First-principles data

Task: estimate the WC result for HgMnTe2 (Cm).
Answer: net moment per formula unit 0.00 μB

Q: What does HSE03 give for FeCo9Pd2 (P3m1) (remark: another spin order may be lower)?
A: The net moment is 22.16 μB/formula unit.

Task: estimate the r2SCAN+rVV10 result for KCa4As3 (P4/mmm, No. 123).
Answer: total magnetic moment 0.00 μB per formula unit

Task: estimate the r2SCAN+U result for Rb4Cu6O5 (P6_3/m, No. 176).
Answer: total magnetic moment 0.00 μB per formula unit

Task: estimate the r²SCAN result for Mn3Al2O8 (P-1, No. 2).
Answer: magnetic moment 0.00 μB per formula unit

Task: estimate the PBEsol+SOC result for CoPt4Ni (P4/mmm, No. 123).
Answer: total magnetic moment 3.61 μB/formula unit

Q: What does HSE06 give for Cs2KMoBrF5 (I4mm, No. 107) (remark: another spin order may be lower)?
A: The magnetic moment is 3.0 μB/formula unit.

Q: What does r2SCAN+U give for Li3Cr2VO6 (C2/m, No. 12) (remark: the magnetic order is undecided)?
A: The total magnetic moment per formula unit is 4.00 μB.

Q: What does r2SCAN+rVV10 give for AcBi2 (C2/m)?
A: The total spin moment is 0.00 μB/formula unit.

Task: estimate the r2SCAN+U+rVV10 result for Ca2Ni3O8 (C2/m, No. 12).
Answer: total magnetic moment 0.00 μB/formula unit

Task: estimate the r2SCAN+rVV10 result for KLiAgAsSe2S2 (C2).
Answer: net moment 0.00 μB/formula unit

Task: estimate the HSEsol result for In10Si2O19 (Cmc2_1, No. 36).
Answer: net magnetic moment 0.00 μB per formula unit

Q: What does r2SCAN+rVV10 give for MnTlAs (P4/nmm)?
A: The total spin moment is 0.00 μB/formula unit.

Task: estimate the r²SCAN result for K2AgCuF6 (Fm-3m).
Answer: net magnetic moment 0.00 μB per formula unit

Task: estimate the PBE result for Ni15Al4Ge (P4/mmm, No. 123).
Answer: magnetic moment 3.16 μB/formula unit

Task: estimate the r²SCAN result for Mn11Sb8 (Pmn2_1, No. 31) (remark: the magnetic order is undecided).
Answer: total magnetic moment 12.36 μB per formula unit